Task: estimate the G0W0 from r2SCAN result for Ca4HfTi3Si4O20 in P-1, no. 2 (gap: G0W0, wavelength: 266, thickness: 500).
Answer: theoretical G0W0 band gap used for the scissor correction of the spectrum 5.63 eV